According to r²SCAN with HSE06 band edges, ScPt$_{3}$ on a GaN (000$\bar{1}$) substrate (remark: this method failed its lab check) has an electron injection barrier of -0.35 eV and a hole injection barrier of 3.50 eV.
According to r²SCAN, SrPt$_{2}$In$_{7}$ (I4/mmm, #139) has a free-carrier plasma frequency of 5.53 eV, an rms band velocity at the Fermi level of 7.81 ×10⁵ m/s, a resistivity–mean free path product (ρλ) of 13.6 ×10⁻¹⁶ Ω m², a lowest free-carrier plasma energy of 4.41 eV, a max. plasma freq. of 6.01 eV and a ρ$_{0λ}$ along the best axis of 11.7 ×10⁻¹⁶ Ω m².
At the r²SCAN level, Sc$_{Zr}$ in ZrTiNi$_{2}$Ge$_{2}$ (R3m, #160) (1 out of 4) shows a lattice constant a of 4.053 Å, a c of 19.97 Å, a ⟨d$_{NN}$⟩ (dopant site, 4-fold coordination) of 2.530 Å and an atomic volume change ΔΩ/Ω$_{0}$ of -0.003 %.
According to r²SCAN+U, FeP2O7 (P21/m) has a d$_{NN}$(P–O) of 1.50 Å and a d$_{NN}$(Fe–O) of 1.98 Å.